Computed values

- Mn3Co4Ga (space group I4/mmm), (101) surface, ending in half a plane of Co over Mn, Co and Mn and, on the other side, ending in half a plane of Co over Ga: r2SCAN mean surface energy 2.43 J/m², mean tensile surface stress averaged over directions -0.6 N/m